{"compound": "YNbO2(SeO3)2", "space_group": "P21/c", "method": "strained cells' levels (r2SCAN, without spin-orbit coupling)", "CBM deformation potential E_def [eV]": 0.4}
{"compound": "triclinic Bi₆TeO₁₂", "space_group": "P1̄, triclinic", "method": "strained cells' levels (r2SCAN, without spin-orbit coupling)", "CBM deformation potential E_def [eV]": 1.4}